orthorhombic YMnInTe3 (Cmcm, orthorhombic) was studied in r2SCAN+rVV10, where its energy above hull equals 31 meV/atom, its cohesive energy equals 3.93 eV/atom, its density equals 5.65 g/cm³ and its formation energy with spin-orbit coupling equals -0.923 eV/atom.
Within r2SCAN, orthorhombic Y4CrOS6 (Pmn21, orthorhombic) is found to have an energy above hull of 60 meV/atom, a cohesive energy of 5.70 eV/atom and a density of 4.39 g/cm³.
Within r2SCAN, Mg3Nb2O8 (C2/m) is found to have an energy above hull of 47 meV/atom, a cohesive energy of 6.08 eV/atom and a density of 4.19 g/cm³.
Within r2SCAN, cubic Fr3RhH6 (Fm-3m, cubic) is found to have an energy above hull of 0.0 meV/atom, a density of 6.44 g/cm³ and a formation energy with spin-orbit coupling of -0.343 eV/atom.
Within r2SCAN+rVV10, orthorhombic Sr2PbSe3 (Immm, orthorhombic) is found to have an energy above hull of 8 meV/atom, a cohesive energy of 4.33 eV/atom, a density of 5.71 g/cm³ and a formation energy with spin-orbit coupling of -1.770 eV/atom.
Within r2SCAN, monoclinic RbRh5S8 (C2/m, monoclinic) is found to have an energy above hull of 0.0 meV/atom, a cohesive energy of 4.39 eV/atom and a density of 5.38 g/cm³.
monoclinic RbUTe2Cl (P21/m, monoclinic) was studied in r2SCAN+rVV10, where its energy above hull equals 73 meV/atom, its cohesive energy equals 4.09 eV/atom, its density equals 5.41 g/cm³ and its formation energy with spin-orbit coupling equals -1.468 eV/atom.
Ba4PtTi2O10 (Cmce) was studied in r2SCAN, where its energy above hull equals 0.0 meV/atom, its cohesive energy equals 5.93 eV/atom, its density equals 6.52 g/cm³ and its formation energy with spin-orbit coupling equals -2.900 eV/atom.